Simulation summary

| Crystal | Symmetry | Theory | Result |
|---|---|---|---|
| AuKO2 | P21/c, No. 14 | SevenNet-l3i5+D3(BJ) (machine-learned potential) | cell volume V (8 atoms) 129.2 Å³ |
| SnInAu2 | I-4m2, No. 119 | PBEsol | cell volume V 163.2 Å³; number of formula units Z 2 |
| CdI2-type GeI2 | - | PBE0 | cell volume V 119.9 Å³; number of atoms in the cell 3 |
| Mo | Im-3m | PBEsol | cell volume V 30.71 Å³; number of atoms in the cell 2; volume per atom 15.36 Å³ |
| AlGaNAs | P3m1, No. 156 | PBEsol | cell volume V 64.23 Å³; number of formula units Z 1 |
| ordered TaW2.5Mo2.5 | C2/m, No. 12 | r²SCAN | cell volume V 385.9 Å³; number of atoms in the cell 24; volume per atom 16.08 Å³ |
| Cd2SnCaO4 | Pmm2, No. 25 | PBEsol | cell volume V (8 atoms) 140.6 Å³ |
| LuYB2 | P-1, No. 2 | r²SCAN | cell volume V 140.3 Å³; number of formula units Z 2 |
| CdZnSb2P2 | P1, No. 1 | SG4 | cell volume V 141.9 Å³; number of formula units Z 1 |
| CoTe | I-4m2, No. 119 | r²SCAN | cell volume V 88.86 Å³; number of atoms in the cell 4; volume per atom 22.21 Å³ |
| Ti8Si | I4/mmm | PBEsol | cell volume V (18 atoms) 286.8 Å³; volume per atom 15.93 Å³ |
| Hf4CN | I-4m2, No. 119 | MACE-MPA-0 (machine-learned potential) | cell volume V (12 atoms) 190.7 Å³ |
| CsPt2Zn2 | I4/mmm | r2SCAN+rVV10 | cell volume V 210.5 Å³; number of atoms in the cell 10 |
| MgCN2 | R-3m | PBE | cell volume V (hexagonal axes, Z = 3) 134.4 Å³; volume per atom 11.20 Å³ |
| Y2TiAlO6 | Fm-3m | SevenNet-0 (machine-learned potential) | cell volume V (Z = 4) 440.4 Å³ |
| AlGa3As2Sb2 | Pmm2, No. 25 | PET-OMAD-S (machine-learned potential) | cell volume V (8 atoms) 205.1 Å³ |
| Ba2AlTaO6 | Fm-3m | r²SCAN | cell volume V 507.2 Å³; number of formula units Z 4; volume per atom 12.68 Å³ |
| InCdSbSe | R3m, No. 160 | PET-OMat-S (machine-learned potential) | cell volume V (hexagonal axes) 401.4 Å³; number of atoms in the cell 12 |
| NiCuMg2Ge2 | Ibam, No. 72 | r2SCAN+rVV10 | cell volume V (24 atoms) 379.0 Å³ |
| InBiS2 | R-3m, No. 166 | optB86b-vdW | cell volume V (hexagonal axes, Z = 3) 310.6 Å³ |
| KCs4Br5 | Amm2, No. 38 | r2SCAN+rVV10 | cell volume V 761.6 Å³; number of formula units Z 2 |
| Mn3Si | Fm-3m, No. 225 | r2SCAN0 | cell volume V (Z = 4) 243.0 Å³ |
| TiMgTeO6 | P-31c, No. 163 | r²SCAN | cell volume V (18 atoms) 200.3 Å³ |
| Nb7HfBaRb7O24 | R3m, No. 160 | r²SCAN | cell volume V (hexagonal axes, 120 atoms) 1651 Å³; volume per atom 13.76 Å³ |
| HgAuCuSiSe4 | I-4, No. 82 | r²SCAN | cell volume V 382.6 Å³; number of formula units Z 2 |
| In2La2BaS7 | Pbam, No. 55 | PBEsol | cell volume V 569.5 Å³; number of atoms in the cell 24; volume per atom 23.73 Å³ |
| Cd3Zn3O2Te4 | Cm | r2SCAN+D3(BJ) | cell volume V (24 atoms) 602.3 Å³ |
| PtAgCuAl3 | Pmm2 | PBEsol | cell volume V 101.5 Å³; number of formula units Z 1 |
| fcc Co | - | LDA | cell volume V (4 atoms) 40.69 Å³ |
| ordered MoAs0.5P0.5 | Pmn21, No. 31 | PBEsol | cell volume V 120.3 Å³; number of atoms in the cell 8 |
| RbO3Cl | R3m, No. 160 | PBEsol | cell volume V (hexagonal axes, 15 atoms) 259.0 Å³; volume per atom 17.27 Å³ |
| Ga8P6AsSb | Cm | MACE-MPA-0 (machine-learned potential) | cell volume V (32 atoms) 709.8 Å³ |